Calculated properties

Within r2SCAN+U, NiAsO3 (space group P21/c) is found to have a formation energy of -1.29 eV per atom.

Within r2SCAN+rVV10, ordered Mg0.5Zn0.5Te0.5Se0.5 (space group R3m) (for T = 300 K) is found to have a frequency below which heat is carried (50%) of 39 cm-1 and a frequency below which heat is carried (90%) of 89 cm-1.

Cu-site Pr in TiMgCu2S4 (space group I-42m) was studied in r2SCAN with HSE06 band edges (remark: further charges may be stable), where its zero phonon line (hole capture at charge +1) equals 1.35 eV, its relaxation energy (hole capture at charge +1) equals 0.11 eV, its emission peak if radiative (hole capture at charge +1) equals 1.25 eV and its emission width at 300 K (hole capture at charge +1) equals 0.18 eV.

ordered CaOBr0.5Cl0.5 (space group C2/m) was studied in LDA, where its shear modulus (Hill average) equals 12.38 GPa, its Young's modulus (Hill average) equals 33.20 GPa, its highest zone-centre vibration of the computed cell equals 904.3 cm⁻¹ and its Poisson's ratio (Hill average) equals 0.341.

Hg2ZnCdS4 (space group Pm) (2 + 2 superlattice) was studied in HSE06, where its mean distance from Zn to its 4 nearest neighbours equals 2.389 Å and its mean distance from Cd to its 4 nearest neighbours equals 2.531 Å.

Within r2SCAN, ScTi2Co2 (space group P4/mbm) is found to have a colour CIELAB (L*) of 78, a colour CIELAB (a*) of 1, a colour CIELAB (b*) of -2 and a colour CIELAB (C*) of 2.

Ga2ZnSc (space group P4/mmm) was studied in r2SCAN, where its states at the Fermi level equals 0.27 per eV per atom.

Within HSE06, Cs2KRhH6 (space group Fm-3m) is found to have a calculated least direct gap of 4.15 eV, a calculated band gap with spin-orbit coupling of 3.98 eV and a calculated least direct gap with spin-orbit coupling of 4.05 eV.

Within r2SCAN+rVV10, amorphous Zn75Sn20In5 oxide (remark: a learned potential made the glass) is found to have a mean Born charge (In) of 3.18 e, a mean Born charge (O) of -2.07 e, a mean Born charge (Sn) of 3.88 e and a mean Born charge (Zn) of 2.12 e.

Within r2SCAN, Mg2Co2Ga (space group Immm) is found to have a resistivity times mean free path along worst axis of 33.9 ×10⁻¹⁶ Ω m².

Pd2MnAl (space group P4/mmm) was studied in r2SCAN, where its largest spin moment within a sphere equals 4.18 μB. As measured, Pd2MnAl (cubic, Pm-3m) has an ordered moment of 4.4 μB (for Mn, 4.2 K).

Within r2SCAN, ZnY2Sb4 (space group P-4m2) is found to have a lattice constant a of 4.279 Å, a lattice constant c of 10.10 Å, a density of 6.554 g/cm³ and a mean distance to the nearest neighbour of 2.914 Å.

ZnMo6P (space group Pm-3) was studied in RPBE (remark: −1.76 eV and −1.46 eV on other faces), where its adsorption energy of N by RPBE equals -1.78 eV.

Within PBEsol, AlAg3F8 (space group C222) (+1% [100] uniaxial strain) is found to have a density of states within about 0.4 eV of the Fermi level of 0.510 states/eV per atom, an energy relative to the unstrained cell of -0.010 meV/atom and a uniaxial stress, positive in tension of 0.263 GPa.

Fm-3m PbS(110) on I4/mmm Bi2O2Se(103) was studied in r2SCAN+rVV10 with HSE06 band edges, where its valence offset (film less substrate) equals 0.848 eV.

Within PBEsol, Ti4C2AsSe (space group P-6m2) is found to have a density of states within about 0.2 eV of the Fermi level of 0.459 states/eV per atom.